At the HSE06+SOC level, hole transport in Ca(OH)₂ (calcium hydroxide) (P3̄m1) shows a Seebeck coefficient at 900 K (doping 1e+18 per cm³) of 846 μV/K, a Seebeck coefficient at 900 K (doping 1e+19 per cm³) of 647 μV/K, a Seebeck coefficient at 900 K (doping 1e+20 per cm³) of 450 μV/K and a Seebeck coefficient at 900 K (doping 1e+21 per cm³) of 258 μV/K.

At the HSE06+SOC level, n-type carriers in MgHf₂O₅ (Cmcm) shows a Seebeck coefficient at 900 K (doping 1e+18 per cm³) of -617 μV/K, a Seebeck coefficient at 900 K (doping 1e+19 per cm³) of -421 μV/K, a Seebeck coefficient at 900 K (doping 1e+20 per cm³) of -242 μV/K and a Seebeck coefficient at 900 K (doping 1e+21 per cm³) of -113 μV/K.

According to r2SCAN+SOC, holes in BaCu2SiS4 (I222) has a Seebeck coefficient at 900 K (doping 1e+18 per cm³) of 587 μV/K, a Seebeck coefficient at 900 K (doping 1e+19 per cm³) of 390 μV/K, a Seebeck coefficient at 900 K (doping 1e+20 per cm³) of 202 μV/K and a Seebeck coefficient at 900 K (doping 1e+21 per cm³) of 64 μV/K.

According to HSE06+SOC, electrons in SrMg2Sb2 (P-3m1) has a Seebeck coefficient at 900 K (doping 1e+18 per cm³) of -646 μV/K, a Seebeck coefficient at 900 K (doping 1e+19 per cm³) of -449 μV/K, a Seebeck coefficient at 900 K (doping 1e+20 per cm³) of -255 μV/K and a Seebeck coefficient at 900 K (doping 1e+21 per cm³) of -88 μV/K.

According to HSE06+SOC, n-type carriers in ordered In₀.₈₇₅Al₀.₁₂₅Sb (F4̄3m) has a Seebeck coefficient at 900 K (doping 1e+18 per cm³) of -200 μV/K and a Seebeck coefficient at 900 K (doping 1e+19 per cm³) of -137 μV/K.

According to r2SCAN+SOC, hole transport in Cu₃NbTe₃Se (R3m) (remark: The undoped crystal's own electrons and holes change the coefficient by 10 μV/K or more up to 10¹⁸ per cm³ at 900 K, and the second set's often at heavier doping and lower temperature too. Those values hang on the gap, and on giving electrons and holes the same relaxation time. r2SCAN usually makes a gap too narrow. HSE06 gives these bands a gap of 1.40 eV) has a Seebeck coefficient at 900 K (doping 1e+18 per cm³) of 527 μV/K, a Seebeck coefficient at 900 K (doping 1e+19 per cm³) of 399 μV/K, a Seebeck coefficient at 900 K (doping 1e+20 per cm³) of 229 μV/K and a Seebeck coefficient at 900 K (doping 1e+21 per cm³) of 124 μV/K.

According to r2SCAN+SOC, n-type carriers in CuZn₃InS₅ (P1) has a Seebeck coefficient at 900 K (doping 1e+18 per cm³) of -429 μV/K, a Seebeck coefficient at 900 K (doping 1e+19 per cm³) of -238 μV/K and a Seebeck coefficient at 900 K (doping 1e+20 per cm³) of -89 μV/K.

According to r2SCAN+SOC, electrons in P2TeSe6 (R3) (remark: The undoped crystal's own electrons and holes change the coefficient by 10 μV/K or more up to 10¹⁸ per cm³ at 900 K, and the second set's often at heavier doping and lower temperature too. Those values hang on the gap, and on giving electrons and holes the same relaxation time. r2SCAN usually makes a gap too narrow. HSE06 gives these bands a gap of 1.58 eV) has a Seebeck coefficient at 900 K (doping 1e+18 per cm³) of -624 μV/K, a Seebeck coefficient at 900 K (doping 1e+19 per cm³) of -546 μV/K, a Seebeck coefficient at 900 K (doping 1e+20 per cm³) of -350 μV/K and a Seebeck coefficient at 900 K (doping 1e+21 per cm³) of -160 μV/K.